{"formula": "NdZnGa3", "sg": "I4mm, No. 107", "xc": "r2SCAN meta-GGA", "cell volume (10 atoms) [Å³]": 191.6, "volume per atom [Å³]": 19.16}